Simulation summary

Task: estimate the PET-OMAD, anharmonic (SCPH), static frequency at 300 K (on a structure that the potential relaxed and DFT didn't) result for InTlCl2 (Fm-3m) (temperature: 300).
Answer: static frequency of the lowest optical mode at Γ at 300 K by SCPH in a learned potential 41 cm⁻¹

Q: What does PET-MAD, anharmonic (SCPH), static frequency at 300 K, on a structure that the potential relaxed and DFT didn't give for Al2Th (P6/mmm) (temperature: 300)?
A: The static frequency of the lowest optical mode at Γ at 300 K by SCPH in a learned potential is 186 cm⁻¹.